Calculated properties

According to DFT (PBE), LaScAl$_{2}$O$_{6}$ (space group I$\bar{4}$2m, tetragonal) has a volume of the unit cell (Z = 2) of 209.6 Å³. According to LDA+U, Na3VO8 (space group I-42m) has a cell volume V (24 atoms) of 257.6 Å³ and a volume per atom of 10.73 Å³. According to DFT (PBE), SnGe$_{5}$ (space group P3m1, trigonal) has a unit cell volume (Z = 1) of 155.7 Å³ and a volume per atom of 25.96 Å³. According to r²SCANh, InNbO$_{4}$ (space group P2/c, monoclinic) has a volume of the conventional unit cell of 143.8 Å³ and a number of atoms in the cell of 12. At the r²SCAN+D3 level, AlB2-type MnB$_{2}$ shows a volume of the conventional unit cell of 23.28 Å³, a number of formula units Z of 1 and a volume per atom of 7.760 Å³. At the DFT (PBEsol) level, Sc$_{2}$AuAg (space group Pmma, orthorhombic) shows a conventional cell volume (Z = 2) of 157.1 Å³. At the MACE-MPA-0 (machine-learned potential) level, ZrMn4Al8 (space group I4/mmm) shows a unit cell volume of 377.1 Å³ and a number of atoms in the cell of 26. According to PET-OMAD-S (machine-learned potential), Ti$_{6}$In$_{2}$N (space group P$\bar{3}$m1, trigonal) has a cell volume of 141.9 Å³, a number of formula units Z of 1 and a volume per atom of 15.77 Å³. At the r²SCAN+rVV10 level, CuAlCr4Te8 (space group F-43m) shows a cell volume V (56 atoms) of 1445 Å³ and a volume per atom of 25.80 Å³. At the r2SCAN meta-GGA level, NbAg$_{4}$Zn$_{5}$ (space group P4/mmm, tetragonal) shows a cell volume V (10 atoms) of 156.0 Å³. At the r2SCAN meta-GGA level, SrMgAg$_{4}$Al$_{2}$ (space group R$\bar{3}$m, rhombohedral) shows a cell volume (hexagonal axes, 24 atoms) of 494.6 Å³. At the revTPSS level, LaCuSn$_{3}$ (space group I4mm, tetragonal) shows a cell volume (10 atoms) of 243.9 Å³.